Computed values

2H-MoS2 [P63/mmc], Re on Mo's site by HSE06 (remark: the donor level of Re_Mo is probably too deep; shallow levels aren't counted) => highest stable charge 1 e, lowest stable charge 0 e
AlLa2Si2 [Immm, orthorhombic] by r2SCAN+D3(BJ) => volume 23.2 Å³ per atom
Zr(10-10) on top of CoSn(10-10) by r2SCAN+rVV10 => work of separation 3.75 J/m², shortest distance across 2.54 Å, contact potential -0.478 eV
CrNi2S4 [Imma, orthorhombic] by r²SCAN (remark: metallic, and in good metals electrons carry most of the heat) => bulk over shear modulus 2.07, longitudinal sound speed 5.65 km/s, transverse sound speed 3.06 km/s, mean sound speed 3.42 km/s, Debye temperature 404 K, minimum lattice thermal conductivity 1.0 W/(m K)
GaCu3Ti2 [Cmmm, orthorhombic] by PBEsol+SOC => density of states within about 0.2 eV of the Fermi level 1.012 states/eV per atom, largest spin moment on one atom 0.586 μB, largest orbital moment on one atom, in size 0.003 μB
MnTi [Pm-3m, cubic] by PBEsol+DMFT at 600 K with a fixed double counting => magnetic ions' share of the states at the poorer edge of the gap by DMFT, taken as 0 if there is no gap or a wide band sets it 0.00 %, mean lasting moment of the Mn atoms by DMFT 0.65 μB
C14H11N3S2 [P-1, triclinic] by r2SCAN+rVV10 shifted to the HSE06 gap => refractive index at long wavelengths 2.24, electronic permittivity 5.03, birefringence at long wavelengths 1.112, birefringence at 589 nm 1.167, onset of direct absorption at 1 per μm 1.79 eV
In2Al3P5 [R3m] by optB88-vdW => theoretical smallest direct gap 1.507 eV
InZn2TeO6 [C2/c, monoclinic] by r²SCAN => electron mass (at 18° from [10−1]) 1.0 m_e, electron mass (along b) 2.6 m_e, electron mass (at 13° from [101]) 2.7 m_e
GdNa3Br3Cl3 [R3, rhombohedral] by r2SCAN+rVV10 => hole mass (in the ab plane) 2.5 m_e, hole mass (along c) 33 m_e
NbAcO4 [P2_1/c, monoclinic] by r2SCAN+rVV10 => volume 15.6 Å³ per atom
V2Zn4O9 [P2_1, monoclinic], O self-interstitial by r2SCAN with HSE06 band edges => unpaired electrons (charge +1) 1, unpaired electrons (charge 0) 0.00, unpaired electrons (charge -1) 1, unpaired electrons (charge -2) 0.00